First-principles data

Calculations on K2HfSe3 (C2/m, No. 12) (non-spin-polarized) with r2SCAN yield a theoretical density of 4.81 g/cm3 and a cohesive energy per atom of 4.18 eV per atom.
Calculations on BaB2Se4 (Cccm, No. 66) with PBE yield a theoretical density of 4.44 g/cm3 and a cohesive energy per atom of 4.28 eV per atom.
With r2SCAN+rVV10, we obtain for SrBr2·H2O (Pnma, No. 62) a theoretical density of 3.97 g/cm3, an energy relative to the most stable decomposition products of -15 meV/atom and a cohesive energy per atom of 3.86 eV per atom.
With r2SCAN+rVV10, we obtain for LiInSi2O6 pyroxene a theoretical density of 4.08 g/cm3 and a cohesive energy per atom of 5.80 eV per atom.